First-principles data

When Pb3Se2SnTe2 (Pm) is calculated with GFN1-xTB (tight binding), the volume of the conventional unit cell is 219.4 Å³ and the number of formula units Z is 1.
We ran r2SCAN on Ni2Sn2Th (P4/nmm) and found that its volume of the conventional unit cell is 196.8 Å³ and its number of formula units Z is 2.
We ran PET-OMat-S (machine-learned potential) on Co5Pd2Pt3 (P3m1) and found that its volume of the conventional unit cell (10 atoms) is 134.8 Å³ and its volume per atom is 13.48 Å³.
We ran LDA on CaCuIrLa (P3m1) and found that its volume of the conventional unit cell is 91.74 Å³ and its number of formula units Z is 1.
We ran r2SCAN on 2H-copper scandium oxide and found that its volume of the conventional unit cell (8 atoms) is 101.6 Å³.
We ran PBE on fluorite-type ruthenium(IV) oxide and found that its volume of the conventional unit cell is 113.7 Å³ and its number of formula units Z is 4.
When Al3CuTi2 (R-3m) is calculated with HSE06, the volume of the conventional unit cell (hexagonal axes, 18 atoms) is 273.2 Å³ and the volume per atom is 15.18 Å³.
We ran r2SCAN on Mo3O8Zn2 (P6_3mc) and found that its volume of the conventional unit cell (Z = 2) is 285.7 Å³.